skutterudite IrP3 (Im-3), S on P's site
functional: r²SCAN with HSE06 band edges
unpaired electrons (charge 0): 1
unpaired electrons (charge -1): 0.00